DFT-r2SCAN gives monoclinic BaBi4Cs6O18Zr4 (P2/m, no. 10) a magnetic moment of 0.00 μB/atom. HSE06 with spin–orbit coupling gives the interface of MgS0.1875Se0.8125 with Zn0.6875Cd0.3125S0.375Te0.625, coherently strained to (001)-oriented InP a conduction band offset (Zn0.6875Cd0.3125S0.375Te0.625 relative to MgS0.1875Se0.8125) of -0.414 eV, a valence band offset (MgS0.1875Se0.8125 relative to Zn0.6875Cd0.3125S0.375Te0.625) of -1.696 eV, a calculated bandgap of MgS0.1875Se0.8125 of 3.606 eV and a calculated bandgap of Zn0.6875Cd0.3125S0.375Te0.625 of 1.496 eV.